DFT results

With r2SCAN meta-GGA, we obtain for Rb<sub>2</sub>Ag(CO<sub>3</sub>)<sub>2</sub> in C2/m, monoclinic a density-of-states mass of conduction electrons of 6.9 mₑ, an effective density of states for electrons at room temperature of 4.6e+20 per cm³, a CB1–CB2 separation within the CBM spin channel of 3.74 eV, a hole effective mass m<sub>h</sub>* of 0.50 mₑ, a density-of-states mass m<sub>d</sub>* for holes of 5.7 mₑ and an effective density of states in the valence band at room temperature of 3.4e+20 per cm³. Calculations on In on InP(110) with r2SCAN meta-GGA yield a γ<sub>int</sub> of 0.415 J m-2. With r2SCAN meta-GGA, we obtain for the (100) surface of Nd2HgO4 in C2/m (ending in O over O and NdHg) a Δz of surface O (positive away from the slab center) of -0.13 Å. With r2SCAN+U, we obtain for Mg<sub>3</sub>Co<sub>3</sub>(AsO<sub>4</sub>)<sub>4</sub> in P2<sub>1</sub>/c, monoclinic a shortest As–O bond length of 1.65 Å, a shortest Mg–O bond length of 1.95 Å and a shortest Co–O bond length of 1.98 Å. With r2SCAN meta-GGA, we obtain for NbRu<sub>3</sub>Al<sub>2</sub> intermetallic in P4/mmm, tetragonal an ε<sub>1</sub> at 633 nm of 17 and an ε<sub>2</sub> at 633 nm of 22. Calculations on TiMo<sub>2</sub>Si<sub>2</sub>C<sub>5</sub> in R3m, rhombohedral ((0001) biaxial strain, ε = +2%) with r2SCAN+SOC yield a cell volume per atom of 12 Å^3/atom. Calculations on Sc<sub>2</sub>TiAl intermetallic in Fm-3m, cubic with r2SCAN meta-GGA (remark: doubtful) yield a lowest optical phonon frequency at Γ (imaginary shown as negative) of 176.7 cm⁻¹. With r2SCAN+rVV10, we obtain for body-centered cubic W (100) grown on Gd<sub>2</sub>Ti<sub>2</sub>O<sub>7</sub> (100) a shortest film–substrate distance of 1.89 Å and an interface dipole (ID) of -0.739 eV.